Computed values

| formula | space group | method | result |
|---|---|---|---|
| orthorhombic Cs$_{4}$Ag$_{2}$TaNbSe$_{8}$ | F222 | DFT-PBEsol | unit cell volume 2181 Å³; number of atoms in the cell 64; volume per atom 34.08 Å³ |
| tetragonal Ni$_{3}$Sb | I4/mmm | DFT-PBEsol | cell volume 99.39 Å³; number of formula units Z 2 |